{"compound": "Mg6TlIn3Ga6", "space_group": "C2", "method": "vdW-DF2", "remark": "doubtful: it includes the strain energy of another functional's geometry", "heat of formation [eV per atom]": 0.07}
{"compound": "CaP₃NOF₁₈", "space_group": "P3", "method": "r2SCAN+rVV10", "heat of formation [eV per atom]": -2.75}
{"compound": "MnYGe", "space_group": "Pnma", "method": "r2SCAN meta-GGA", "heat of formation [eV per atom]": -0.70}
{"compound": "MgPtGe", "space_group": "F-43m", "method": "r2SCAN meta-GGA", "heat of formation [eV per atom]": -0.61}